When Cs3PmDy2Te6 in C2/m is calculated with r2SCAN+rVV10 shifted to the HSE06 gap, the long-wavelength index of refraction is 2.48, the optical dielectric constant is 6.14, the refractive index at a wavelength of 589 nm is 2.78, the long-wavelength refractive-index anisotropy is 0.118, the refractive-index anisotropy at 589 nm is 0.225 and the direct absorption onset at α = 1 μm⁻¹ is 2.74 eV.

When CaBrCl in No. 156 is calculated with r2SCAN+rVV10 shifted to the HSE06 gap, the long-wavelength index of refraction is 1.73, the optical dielectric constant is 3.00, the refractive index at a wavelength of 589 nm is 1.76, the long-wavelength refractive-index anisotropy is 0.037, the refractive-index anisotropy at 589 nm is 0.040 and the Abbe number (νd) is 38.

When LiPdRhO4 in No. 74 is calculated with r2SCAN shifted to the HSE06 gap, the long-wavelength index of refraction is 2.73, the optical dielectric constant is 7.44, the refractive index at a wavelength of 589 nm is 3.57, the long-wavelength refractive-index anisotropy is 0.193, the refractive-index anisotropy at 589 nm is 0.171 and the direct absorption onset at α = 1 μm⁻¹ is 1.79 eV.

We ran r2SCAN shifted to the HSE06 gap on Au2InGaO6 in C2/c and found that its long-wavelength index of refraction is 2.36, its optical dielectric constant is 5.57, its refractive index at a wavelength of 589 nm is 2.47, its long-wavelength refractive-index anisotropy is 0.507, its refractive-index anisotropy at 589 nm is 0.584 and its Abbe number (νd) is 16.

We ran r2SCAN+rVV10 shifted to the HSE06 gap on Fr2TaOCl5 in No. 107 and found that its long-wavelength index of refraction is 1.79, its optical dielectric constant is 3.19, its refractive index at a wavelength of 589 nm is 1.82, its long-wavelength refractive-index anisotropy is 0.011, its refractive-index anisotropy at 589 nm is 0.019 and its Abbe number (νd) is 32.

When K2PtCl6-type Rb2MoBr6 is calculated with r2SCAN+U+rVV10 shifted to the HSE06 gap, the long-wavelength index of refraction is 2.08, the optical dielectric constant is 4.32, the refractive index at a wavelength of 589 nm is 1.94, the direct absorption onset at α = 1 μm⁻¹ is 1.67 eV, the calculated absorption onset relative to the band gap is 0.64 eV and the direct absorption onset at α = 10 μm⁻¹ is 1.85 eV.

We ran r2SCAN shifted to the HSE06 gap + SOC on K2PbBr4 in No. 65 and found that its long-wavelength index of refraction is 1.82, its optical dielectric constant is 3.31, its refractive index at a wavelength of 589 nm is 1.89, its long-wavelength refractive-index anisotropy is 0.052, its refractive-index anisotropy at 589 nm is 0.065 and its Abbe number (νd) is 15.

We ran r2SCAN+rVV10 shifted to the HSE06 gap on RbPt2Se3 in R-3m and found that its long-wavelength index of refraction is 2.95, its optical dielectric constant is 8.70, its refractive index at a wavelength of 589 nm is 3.89, its long-wavelength refractive-index anisotropy is 0.653, its refractive-index anisotropy at 589 nm is 1.734 and its direct absorption onset at α = 1 μm⁻¹ is 1.74 eV.

We ran r2SCAN shifted to the HSE06 gap + SOC on Bi2GeS4 in No. 62 and found that its long-wavelength index of refraction is 3.72, its optical dielectric constant is 13.8, its refractive index at a wavelength of 589 nm is 4.49, its long-wavelength refractive-index anisotropy is 0.319, its refractive-index anisotropy at 589 nm is 0.675 and its direct absorption onset at α = 1 μm⁻¹ is 1.16 eV.

When KLi2SrH5 in No. 123 is calculated with r2SCAN shifted to the HSE06 gap, the long-wavelength index of refraction is 1.75, the optical dielectric constant is 3.08, the refractive index at a wavelength of 589 nm is 1.81, the long-wavelength refractive-index anisotropy is 0.021, the refractive-index anisotropy at 589 nm is 0.028 and the direct absorption onset at α = 1 μm⁻¹ is 3.82 eV.

When Li3NiAl2O6 in P-1 is calculated with r2SCAN+U shifted to the HSE06 gap, the long-wavelength index of refraction is 1.92, the optical dielectric constant is 3.68, the refractive index at a wavelength of 589 nm is 2.00, the long-wavelength refractive-index anisotropy is 0.259, the refractive-index anisotropy at 589 nm is 0.320 and the direct absorption onset at α = 1 μm⁻¹ is 2.71 eV.

We ran r2SCAN+rVV10 shifted to the HSE06 gap on LiTlGa2Cl8 in R-3 and found that its long-wavelength index of refraction is 1.81, its optical dielectric constant is 3.27, its refractive index at a wavelength of 589 nm is 1.84, its long-wavelength refractive-index anisotropy is 0.015, its refractive-index anisotropy at 589 nm is 0.017 and its Abbe number (νd) is 38.

We ran r2SCAN shifted to the HSE06 gap + SOC on TaHPo2 in No. 160 and found that its long-wavelength index of refraction is 3.85, its optical dielectric constant is 14.8, its refractive index at a wavelength of 589 nm is 4.77, its long-wavelength refractive-index anisotropy is 0.429, its refractive-index anisotropy at 589 nm is 1.402 and its direct absorption onset at α = 1 μm⁻¹ is 1.45 eV.

When BaPd3F9 in No. 20 is calculated with r2SCAN shifted to the HSE06 gap, the long-wavelength index of refraction is 2.22, the optical dielectric constant is 4.95, the refractive index at a wavelength of 589 nm is 2.12, the long-wavelength refractive-index anisotropy is 0.477, the refractive-index anisotropy at 589 nm is 0.308 and the direct absorption onset at α = 1 μm⁻¹ is 1.13 eV.

We ran r2SCAN+rVV10 shifted to the HSE06 gap on C10H14CdN8O2 in P-1 and found that its long-wavelength index of refraction is 1.68, its optical dielectric constant is 2.83, its refractive index at a wavelength of 589 nm is 1.71, its long-wavelength refractive-index anisotropy is 0.293, its refractive-index anisotropy at 589 nm is 0.318 and its Abbe number (νd) is 38.

When Ba2CrMoO6 in No. 139 is calculated with r2SCAN+U shifted to the HSE06 gap, the long-wavelength index of refraction is 2.42, the optical dielectric constant is 5.87, the refractive index at a wavelength of 589 nm is 2.62, the long-wavelength refractive-index anisotropy is 0.130, the refractive-index anisotropy at 589 nm is 0.223 and the direct absorption onset at α = 1 μm⁻¹ is 2.85 eV.

When C20H24N2O6 in No. 2 is calculated with r2SCAN+rVV10 shifted to the HSE06 gap, the long-wavelength index of refraction is 1.78, the optical dielectric constant is 3.18, the refractive index at a wavelength of 589 nm is 1.85, the long-wavelength refractive-index anisotropy is 0.511, the refractive-index anisotropy at 589 nm is 0.631 and the Abbe number (νd) is 13.

When Na4Br3Cl in Pm-3m is calculated with r2SCAN+rVV10 shifted to the HSE06 gap, the long-wavelength index of refraction is 1.67, the optical dielectric constant is 2.77, the refractive index at a wavelength of 589 nm is 1.69, the Abbe number (νd) is 39, the direct absorption onset at α = 1 μm⁻¹ is 5.73 eV and the calculated absorption onset relative to the band gap is 0.01 eV.

We ran r2SCAN shifted to the HSE06 gap on PbZrF6 in No. 225 and found that its long-wavelength index of refraction is 1.47, its optical dielectric constant is 2.15, its refractive index at a wavelength of 589 nm is 1.48, its Abbe number (νd) is 48, its direct absorption onset at α = 1 μm⁻¹ is 6.96 eV and its calculated absorption onset relative to the band gap is 0.02 eV.

When Rb2GaTiCl6 in No. 12 is calculated with r2SCAN+U+rVV10 shifted to the HSE06 gap, the long-wavelength index of refraction is 1.87, the optical dielectric constant is 3.48, the refractive index at a wavelength of 589 nm is 1.95, the long-wavelength refractive-index anisotropy is 0.034, the refractive-index anisotropy at 589 nm is 0.057 and the Abbe number (νd) is 12.

We ran r2SCAN+U shifted to the HSE06 gap on Li5NiOF5 in No. 123 and found that its long-wavelength index of refraction is 1.54, its optical dielectric constant is 2.37, its refractive index at a wavelength of 589 nm is 1.56, its long-wavelength refractive-index anisotropy is 0.084, its refractive-index anisotropy at 589 nm is 0.096 and its Abbe number (νd) is 48.

We ran r2SCAN shifted to the HSE06 gap on Ba2B2O5 in No. 14 and found that its long-wavelength index of refraction is 1.68, its optical dielectric constant is 2.83, its refractive index at a wavelength of 589 nm is 1.70, its long-wavelength refractive-index anisotropy is 0.040, its refractive-index anisotropy at 589 nm is 0.042 and its Abbe number (νd) is 57.

We ran r2SCAN shifted to the HSE06 gap on Li3YBi2Se6 in C2/m and found that its long-wavelength index of refraction is 3.03, its optical dielectric constant is 9.18, its refractive index at a wavelength of 589 nm is 3.48, its long-wavelength refractive-index anisotropy is 0.150, its refractive-index anisotropy at 589 nm is 0.250 and its direct absorption onset at α = 1 μm⁻¹ is 2.69 eV.

We ran r2SCAN+U shifted to the HSE06 gap on Mg30CoVO32 in No. 123 and found that its long-wavelength index of refraction is 1.71, its optical dielectric constant is 2.94, its refractive index at a wavelength of 589 nm is 1.75, its long-wavelength refractive-index anisotropy is 0.032, its refractive-index anisotropy at 589 nm is 0.106 and its direct absorption onset at α = 1 μm⁻¹ is 2.48 eV.

We ran r2SCAN shifted to the HSE06 gap on Ca2CuO2Cl in No. 166 and found that its long-wavelength index of refraction is 1.87, its optical dielectric constant is 3.51, its refractive index at a wavelength of 589 nm is 1.93, its long-wavelength refractive-index anisotropy is 0.088, its refractive-index anisotropy at 589 nm is 0.114 and its Abbe number (νd) is 20.

We ran r2SCAN shifted to the HSE06 gap on NaLi2CeSb2 in No. 164 and found that its long-wavelength index of refraction is 3.41, its optical dielectric constant is 11.6, its refractive index at a wavelength of 589 nm is 4.05, its long-wavelength refractive-index anisotropy is 0.026, its refractive-index anisotropy at 589 nm is 1.156 and its direct absorption onset at α = 1 μm⁻¹ is 1.30 eV.

When IrInH6 in C2 is calculated with r2SCAN+rVV10 shifted to the HSE06 gap, the long-wavelength index of refraction is 2.20, the optical dielectric constant is 4.82, the refractive index at a wavelength of 589 nm is 2.27, the long-wavelength refractive-index anisotropy is 0.292, the refractive-index anisotropy at 589 nm is 0.338 and the Abbe number (νd) is 22.

When Ba2FeUO6 in No. 225 is calculated with r2SCAN+U shifted to the HSE06 gap, the long-wavelength index of refraction is 2.13, the optical dielectric constant is 4.52, the refractive index at a wavelength of 589 nm is 2.19, the Abbe number (νd) is 25, the direct absorption onset at α = 1 μm⁻¹ is 4.13 eV and the calculated absorption onset relative to the band gap is 1.35 eV.

When CsCuRuF6 in No. 15 is calculated with r2SCAN shifted to the HSE06 gap, the long-wavelength index of refraction is 1.81, the optical dielectric constant is 3.27, the refractive index at a wavelength of 589 nm is 2.20, the long-wavelength refractive-index anisotropy is 0.176, the refractive-index anisotropy at 589 nm is 0.565 and the direct absorption onset at α = 1 μm⁻¹ is 2.38 eV.

When AcNiPuO6 in No. 149 is calculated with r2SCAN+U shifted to the HSE06 gap, the long-wavelength index of refraction is 2.24, the optical dielectric constant is 5.00, the refractive index at a wavelength of 589 nm is 2.40, the long-wavelength refractive-index anisotropy is 0.082, the refractive-index anisotropy at 589 nm is 0.121 and the direct absorption onset at α = 1 μm⁻¹ is 2.78 eV.

We ran r2SCAN+U shifted to the HSE06 gap on LiMnTiO4 in C2/c and found that its long-wavelength index of refraction is 2.12, its optical dielectric constant is 4.48, its refractive index at a wavelength of 589 nm is 2.21, its long-wavelength refractive-index anisotropy is 0.222, its refractive-index anisotropy at 589 nm is 0.258 and its Abbe number (νd) is 13.

When orthorhombic YFeO3 in No. 62 is calculated with r2SCAN+U shifted to the HSE06 gap, the long-wavelength index of refraction is 2.17, the optical dielectric constant is 4.72, the refractive index at a wavelength of 589 nm is 2.25, the long-wavelength refractive-index anisotropy is 0.047, the refractive-index anisotropy at 589 nm is 0.054 and the Abbe number (νd) is 19. Experimentally, YFeO3 (Pnma) has a size of the birefringence of 0.034 (single crystal, n_a - n_b, light along c, wavelengths 1100-1800 nm; later compensator data somewhat smaller, polarization rotation spectrum).